Calculated properties

crystal	symmetry	method	EFG Vzz (Cs) [×10²¹ V/m²]	cesium electric field gradient (EFG) asymmetry parameter	Cs NQCC (absolute value) [MHz]	position of the highest-frequency peak in the cesium NQR spectrum [MHz]	EFG Vzz (Bi) [×10²¹ V/m²]	bismuth electric field gradient (EFG) asymmetry parameter
BiCsO3	R-3	r2SCAN meta-GGA	-4.52	0.00	0.375	0.080	2.66	0.00